First-principles data

r2SCAN+U run on Cr3W(PO4)6 (P1) finished: effective electron mass along a direction 16° from [010] = 11 m_e, mn* at 15° to the bc-plane normal = 20 m_e, electron effective mass along a direction 21° from [01−1] = 47 m_e
r2SCAN+U run on Mg2TaMoO6 (#11) finished: electron effective mass along a direction 6° from [101] = 0.89 m_e, electron effective mass along a direction 8° from [10−1] = 1.7 m_e, effective electron mass in the b direction = 2.2 m_e
r2SCAN+U run on Ni7UO2(BO4)2(BO3)2 (#58) finished: me* along a = 13 m_e
r2SCAN+rVV10 run on KBiSe2 (R-3m) finished: conduction-band effective mass parallel to the ab plane = 0.15 m_e, me*[001] = 1.5 m_e
r2SCAN+U run on Li4MnVW2O12 (#1) finished: electron effective mass along a direction 20° from [110] = 0.55 m_e, electron effective mass along a direction 23° from [1−10] = 0.65 m_e
r2SCAN+rVV10 run on Cs3NdPm2S6 (#12) finished: me* along a = 0.46 m_e, effective electron mass in the b direction = 0.46 m_e, effective electron mass along c* = 0.60 m_e
r2SCAN+U run on CaZrV2O7 (#5) finished: effective electron mass in the b direction = 2.1 m_e, conduction-band effective mass at 3° from the c axis = 2.3 m_e, mn* at 3° to the bc-plane normal = 2.9 m_e
r²SCAN run on Na2YAcF8 (#119) finished: conduction-band effective mass parallel to the ab plane = 0.57 m_e, me*[001] = 0.60 m_e
r²SCAN run on LaPdCrO6 (#163) finished: conduction-band effective mass parallel to the ab plane = 2.5 m_e, me*[001] = 2.8 m_e
r2SCAN+rVV10 run on C12H12NaO12Sm (#20) finished: me*[001] = 1.8 m_e, me* along a = 3.4 m_e
r2SCAN+rVV10 run on C10H12AgF3N2O2 (#2) finished: electron effective mass along a direction 6° from [1−10] = 6.4 m_e, me* along [110] = 14 m_e, electron effective mass at 5° from the normal to the ab plane = 32 m_e
r²SCAN run on Li6MnS4 (#137) finished: conduction-band effective mass parallel to the ab plane = 1.2 m_e, me*[001] = 0.80 m_e
r2SCAN+rVV10 run on CuZnMnSnSe4 (#82) finished: conduction-band effective mass parallel to the ab plane = 0.94 m_e, me*[001] = 3.1 m_e
r2SCAN+U run on MgFeAlCr3O8 (#1) finished: electron effective mass along a direction 5° from [1−11] = 1.4 m_e, electron effective mass along a direction 5° from [11−1] = 1.9 m_e, electron effective mass along a direction 18° from [1−1−1] = 5.5 m_e
r2SCAN+rVV10 run on C19H17NS2 (#2) finished: electron effective mass along a direction 4° from [110] = 1.3 m_e, electron effective mass at 7° from the normal to the ab plane = 8.4 m_e, electron effective mass along a direction 13° from [1−10] = 37 m_e
r²SCAN run on Rb2TiO3 (#64) finished: me* along a = 1.0 m_e, me*[001] = 6.4 m_e, effective electron mass in the b direction = 39 m_e
r²SCAN run on GaSnF4 (#12) finished: effective electron mass in the b direction = 0.82 m_e, me* at 16° from a = 0.93 m_e, electron effective mass at 16° from the normal to the ab plane = 1.2 m_e
r2SCAN+rVV10 run on RbP5 (Pmc21) finished: me*[001] = 0.51 m_e, me* along a = 1.5 m_e, effective electron mass in the b direction = 2.2 m_e
r2SCAN+rVV10 run on 1T-Sc2CCl2 finished: conduction-band effective mass parallel to the ab plane = 0.44 m_e, me*[001] = 3.1 m_e
r2SCAN+U run on Mg2MnF6 (#136) finished: conduction-band effective mass parallel to the ab plane = 0.55 m_e, me*[001] = 0.52 m_e
r²SCAN run on RbNaPtP2 (Cmcm) finished: me*[001] = 0.087 m_e, effective electron mass in the b direction = 0.67 m_e, me* along a = 0.69 m_e
r2SCAN+rVV10 run on AsSe2 (#5) finished: conduction-band effective mass at 21° from the c axis = 0.57 m_e, mn* at 21° to the bc-plane normal = 0.81 m_e, effective electron mass in the b direction = 1.3 m_e
r²SCAN run on Li2ZnPdF8 (#65) finished: me*[001] = 3.0 m_e, me* along a = 47 m_e, effective electron mass in the b direction = 50 m_e
r2SCAN+rVV10 run on Cs2SrCaAs2 (#115) finished: conduction-band effective mass parallel to the ab plane = 0.28 m_e, me*[001] = 0.39 m_e